Simulation summary

## tetragonal AlPtLaSi$_2$ [No. 107], (100)-oriented surface, d$_{slab}$ = 8.7 Å
hybrid DFT (HSE06) results
calculated band gap: 0.00 eV

## orthorhombic CaSrNCl [No. 74]
r2SCAN+rVV10 results
calculated band gap: 1.69 eV

## monoclinic ZnCd$_2$SeTe$_2$ [No. 8]
GLLB-SC results
calculated band gap: 1.31 eV

## monoclinic CuY$_{15}$Ba$_{32}$O$_{48}$F$_{16}$ [No. 8]
hybrid DFT (HSE06) results
calculated band gap: 1.98 eV

## Fr4NaLi3Te4 [I-42m]
r2SCANh results
calculated band gap: 2.83 eV

## orthorhombic HgKCsS$_2$ [No. 67]
hybrid DFT (HSE06) results
calculated band gap: 3.23 eV

## monoclinic C$_{12}$H$_{12}$N$_2$S$_2$ [No. 4]
hybrid DFT (HSE06) results
calculated band gap: 3.72 eV

## monoclinic NbFrS$_4$ [No. 15]
hybrid DFT (HSE06) results
calculated band gap: 1.69 eV